According to r2SCAN with HSE06 band edges, an oxygen vacancy in trigonal KPaAs₂O₈ [#164] (Wyckoff position 2d (1/3, 2/3, 0.01)) (remark: further charges may be stable; The perfect crystal gains by a distortion that a defect or a carrier set off in another calculation, so it is probably unstable at 0 K, and these numbers are for the undistorted form; Its formation energy is below zero at every Fermi level, so either the crystal takes up this defect in bulk, or a competing phase that would limit it isn't listed) has a double donor level (+2/+1) above E_v of 1.03 eV, a double donor level (+2/+1) below E_c of 3.45 eV, a donor level (+1/0) above E_v of 1.07 eV and a donor level (+1/0) below E_c of 3.41 eV.

At the r2SCAN meta-GGA level, monoclinic Ag₂BaSiSe₂Te₂ [#5] shows a ΔE_f of -0.8 eV/atom.

At the r2SCAN+rVV10 level, tetragonal CuInSe₂(110) covered by face-centered cubic Al(110) (remark: this method failed a lab check: work of separation) shows an ideal work of separation (W_sep) of 1.21 J m-2.

At the HSE06 + spin-orbit coupling level, n-type carriers in orthorhombic ZnMgTe₂ [#31] shows a thermoelectric power (TEP) at 900 K with doping of 1e+18 per cubic centimetre of -526 uV/K, a thermoelectric power (TEP) at 900 K with doping of 1e+19 per cubic centimetre of -338 uV/K, a thermoelectric power (TEP) at 900 K with doping of 1e+20 per cubic centimetre of -190 uV/K and a thermoelectric power (TEP) at 900 K with doping of 1e+21 per cubic centimetre of -101 uV/K.

At the r2SCAN meta-GGA level, tetragonal VTi₂HfCN₃ [#123] shows a maximum on-site magnetic moment of 0.90 μ_B, a saturation magnetization of 0.00 T, a modulus of the electron spin polarization P(E_F) of 0.00 % and an energetic preference for ferromagnetism over the lowest-lying alternative ordering of -36 meV per magnetic atom.

At the GGA-PBEsol level, hexagonal YTeH [#187] shows a bulk modulus K of 77 GPa.

At the PET-OMat-S (machine-learned potential) level, monoclinic InPdSr [#12] shows a lowest zone-center optical phonon frequency (negative if imaginary) of 66.08 cm^-1.

At the PET-MAD-S 1.6 (machine-learned potential) level, monoclinic Sn₅PbTe₆ [#12] shows a Hill-averaged shear modulus G_H of 20.49 GPa, an aggregate Young's modulus Y (VRH) of 52.09 GPa, an isotropic Poisson ratio (VRH) of 0.271, a v_L (polycrystal) of 3.153 km/s, an aggregate shear-wave velocity V_S of 1.767 km/s and a Debye temperature from elastic constants of 182.5 K.

At the r2SCAN meta-GGA level, TiPt6Si4 [P-6m2] shows a lowest zone-center optical phonon frequency (negative if imaginary) of 32.52 cm^-1.

According to r2SCAN meta-GGA, orthorhombic In₂Sc₂LuN₅ [#44] has a lowest zone-center optical phonon frequency (negative if imaginary) of 94.59 cm^-1, a directionally averaged lattice thermal conductivity κ_L at 300 K of 9.983 W/(m K) and a mean phonon thermal conductivity κ_ph at 300 K, excluding phonon-isotope scattering of 9.987 W/(m K).

At the r2SCAN + spin-orbit coupling level, cubic antiperovskite BiSr₃N (remark: The undoped crystal's own electrons and holes change the coefficient by 10 μV/K or more up to 10¹⁸ per cm³ at 600 K and up to 10¹⁹ at 900 K, and the second set's often at heavier doping and lower temperature too. Those values hang on the gap, and on giving electrons and holes the same relaxation time. r2SCAN usually makes a gap too narrow. HSE06 gives these bands a gap of 0.58 eV) shows an undoped electrical conductivity over relaxation time at 300 K of 0.0012 ×10¹⁸ per Ω m s, an undoped electrical conductivity over relaxation time at 600 K of 0.10 ×10¹⁸ per Ω m s and an undoped electrical conductivity over relaxation time at 900 K of 0.59 ×10¹⁸ per Ω m s.

At the r2SCAN meta-GGA level, orthorhombic Al₃Mn [#62] shows a bulk modulus K of 90 GPa.

According to r2SCAN meta-GGA, SrRu2P2 [I4/mmm] has a real part of the relative permittivity at 633 nm of 2.7 and an imaginary part of the dielectric constant at a wavelength of 633 nm of 13.

At the r2SCAN+rVV10 level, SrCa2P2 [P-3m1] (at 300 K) shows an intragranular κ_lat along the a axis (grain size 100 nm) of 3.2 W/(m K), an intragrain lattice thermal conductivity along b for a grain size of 100 nm of 3.2 W/(m K) and a lattice thermal conductivity along the c axis within a single 100 nm grain of 2.6 W/(m K).

According to r2SCAN+rVV10, tetragonal InTlF₂ [#99] has a layer height h from lowest to highest nucleus of 2.92 Å, a monolayer strain on release from the crystal of -0.2 %, a bulk interlayer spacing of 5.14 Å and a shortest interlayer contact of 3.57 Å.

At the r2SCAN + spin-orbit coupling level, tetragonal GaReSi [#129] (remark: The undoped crystal's own electrons and holes change the coefficient by 10 μV/K or more up to 10¹⁸ per cm³ at 300 K, up to 10¹⁹ at 600 K and up to 10²⁰ at 900 K, and the second set's often at heavier doping and lower temperature too. Those values hang on the gap, and on giving electrons and holes the same relaxation time. HSE06 gives these bands a gap of 0.63 eV) shows a S (undoped, τ ∝ 1/DOS, 300 K) of 375 uV/K, a S (undoped, τ ∝ 1/DOS, 600 K) of 205 uV/K and a S (undoped, τ ∝ 1/DOS, 900 K) of 150 uV/K.